Computed values

According to r2SCAN+D3(BJ), thiourea (CH4N2S) phase VI (Pnma) (at 2 GPa) has a volume of 9.3 Å³/atom.